{"formula": "HfZrO", "sg": "P3m1", "case": "(11-20) surface, 8.1 Å film", "xc": "r²SCAN", "surface energy [J/m²]": 2.04}
{"formula": "NbRe₄Ta₃W₂", "sg": "No. 139", "case": "(100)-oriented surface", "xc": "r²SCAN", "surface energy [J/m²]": 3.35}
{"formula": "GaNi₃Pd₄", "sg": "No. 229", "case": "(111)-oriented surface, spin-restricted", "xc": "PBEsol", "surface energy [J/m²]": 2.10}
{"formula": "BeCdGe₂P₄", "sg": "No. 121", "case": "(213)-oriented surface", "xc": "r²SCAN", "remark": "may be polar", "surface energy [J/m²]": 0.91}
{"formula": "kesterite Cu₂MgSe₄Sn", "case": "(101)-oriented surface", "xc": "r2SCAN+rVV10", "surface energy [J/m²]": 0.57}
{"formula": "MgRh₂Ta", "sg": "No. 123", "case": "(110)-oriented surface, film thickness 4.3 Å", "xc": "PBEsol+SOC", "surface energy [J/m²]": 1.94}
{"formula": "BeRuTi₂", "sg": "No. 123", "case": "(101)-oriented surface", "xc": "r²SCAN", "surface energy [J/m²]": 2.72}
{"formula": "CSe₂", "sg": "No. 64", "case": "(203)-oriented surface", "xc": "r2SCAN+rVV10", "surface energy [J/m²]": 0.14}
{"formula": "AlCdCuS₃", "sg": "No. 20", "case": "(010)-oriented surface", "xc": "r²SCAN", "surface energy [J/m²]": 0.51}
{"formula": "Al₄MgNi", "sg": "No. 51", "case": "(001)-oriented surface, spin-restricted", "xc": "r²SCAN", "surface energy [J/m²]": 1.20}
{"formula": "Pb2O3", "sg": "R-3", "case": "(11-20) surface, 11.5 Å film", "xc": "PET-OMAD-S (machine-learned potential)", "surface energy [J/m²]": 0.60}
{"formula": "Ru₅V₃", "sg": "No. 55", "case": "(100)-oriented surface, film thickness 13.0 Å", "xc": "MACE-MPA-0 (machine-learned potential)", "surface energy [J/m²]": 2.83}
{"formula": "Ge₅Nb₁₉", "sg": "No. 147", "case": "(101̄0)-oriented surface", "xc": "r²SCAN", "surface energy [J/m²]": 2.11}
{"formula": "C₂SiTi₃ MAX phase", "case": "(101̄0)-oriented surface, terminated by a half layer of TiSi, with TiC beneath", "xc": "r²SCAN", "surface energy [J/m²]": 2.90}
{"formula": "Cu8InGa7O16", "sg": "P1", "case": "(001) surface", "xc": "r²SCAN", "remark": "may be polar", "surface energy [J/m²]": 0.83}
{"formula": "AuInLa", "sg": "No. 189", "case": "(101̄0)-oriented surface, La-terminated, with Au beneath", "xc": "r²SCAN", "surface energy [J/m²]": 1.09}